First-principles data

Compound & Space group & Theory & Result \\
\hline
Sn3S2 & P21/m & DFT (PBE) & unit cell volume 270.9 Å³; number of atoms in the cell 10 \\
MgLa2HfO6 & R3 & mBEEF & cell volume V (hexagonal axes) 390.7 Å³; number of atoms in the cell 30 \\
chalcopyrite CuInTe2 & - & r2SCAN meta-GGA & unit cell volume (Z = 4) 485.0 Å³ \\
CoSn & P63/mmc & DFT (PBEsol) & unit cell volume (Z = 2) 65.81 Å³ \\
Ru3CuNiAl5 & Pm & DFT (PBEsol) & unit cell volume (Z = 1) 128.6 Å³ \\
Fe4CoGe2 & R-3m & r2SCAN meta-GGA & cell volume (hexagonal axes) 254.5 Å³; number of atoms in the cell 21 \\
LuScIn4S8 & C2/m & HSE06 hybrid DFT & volume of the unit cell 671.7 Å³; number of atoms in the cell 28; volume per atom 23.99 Å³ \\
Rb4ZnSb2 & R-3m & DFT (PBEsol) & conventional cell volume (hexagonal axes) 967.3 Å³; number of atoms in the cell 21 \\